Computed values

crystal, symmetry, functional, isochoric heat capacity C_V at T = 50 K [J/(mol K)], isochoric heat capacity C_V at T = 100 K [J/(mol K)], isochoric heat capacity C_V at T = 200 K [J/(mol K)], isochoric heat capacity C_V at T = 298 K [J/(mol K)], isochoric heat capacity C_V at T = 600 K [J/(mol K)], isochoric heat capacity C_V at T = 1000 K [J/(mol K)], experimental value
PbFCl-type BaBrF, -, r²SCAN+rVV10, 30.0, 53.1, 67.8, 71.4, 73.8, 74.4, -
tetragonal CsPb2Cl5, I4/mcm, r²SCAN+rVV10, 100.8, 158.4, 187.2, 193.6, 198.4, 199.2, -
CrO(SeO4), P-1, r2SCAN, 16.1, 47.6, 96.6, 124.6, 157.5, 168.0, -
rhombohedral Al1 Sb1 Te1 Zn1, #160, r²SCAN+rVV10, 36.4, 64.4, 86.8, 93.2, 98.0, 99.2, -
tetragonal In2 S8 Zn5, #119, r2SCAN, 99, 200, 304, 339, 364, 370, -
trigonal Ca1 Ir1 O6 Te1, #163, r2SCAN, 23.4, 63.9, 128.7, 166.5, 206.1, 217.8, -
Hf2ZrPd4Sb4, I-42m, r2SCAN, 94, 195, 250, 263, 272, 273, -
rhombohedral B6 Ba7 Ga1 O18, #148, r2SCAN, 150, 310, 474, 566, 701, 758, -
tetragonal Be1 Mg1 Te2, #122, r²SCAN+rVV10, 31.2, 54.4, 79.2, 88.8, 96.8, 98.8, -
triclinic F5 O2 Pb2 V1, #2, r2SCAN, 64, 123, 185, 211, 237, 245, -
cubic Rb2Te, -, r²SCAN+rVV10, 54.9, 68.7, 73.2, 74.1, 74.7, 74.7, -
monoclinic O4 Ta1 Tb1, #15, r2SCAN, 19.8, 49.8, 91.2, 113.4, 138.0, 145.2, -
trigonal Au3 C6 Cd1 K1 N6, #149, r2SCAN, 119, 196, 286, 326, 367, 393, -
TiO2(B) (TiO2), C2/m, r2SCAN, 4.8, 18.9, 42.3, 54.9, 68.4, 72.3, TiO2 (phase not stated): heat capacity 55.48 J/(mol K) (298 K)
monoclinic Mn1 Rh1 S4 Ti1, #8, r2SCAN, 32.2, 86.8, 140.7, 157.5, 170.1, 172.9, -
Na3B3O5(OH)2, Pnma, r2SCAN, 30, 92, 166, 214, 296, 333, -
monoclinic Ag2 Mg1 S1 Se3 Si1, #8, r2SCAN, 72.8, 124.0, 168.0, 183.2, 195.2, 197.6, -
monoclinic Ho1 Na1 O7 P2, #14, r2SCAN, 37, 87, 147, 184, 238, 260, -
monoclinic Nb1 O7 P2, #4, r2SCAN, 25, 62, 120, 157, 213, 234, -
trigonal Al1 In1 O6 Te1, #163, r2SCAN, 15.3, 50.4, 114.3, 155.7, 202.5, 216.0, -
hexagonal Br3 Cd1 Cs1, #194, r²SCAN+rVV10, 79.0, 108.0, 120.0, 122.5, 124.0, 124.5, -
tetragonal Cu1 Ga3 P2 Se2, #115, r2SCAN, 51.2, 109.6, 163.2, 181.6, 194.4, 197.6, -
rhombohedral O3 Rb2 Sn2, #166, r2SCAN, 65.8, 109.2, 142.1, 155.4, 168.7, 172.2, -
CsGdS2, P63/mmc, r²SCAN+rVV10, 37.2, 67.6, 89.2, 94.8, 98.4, 99.2, -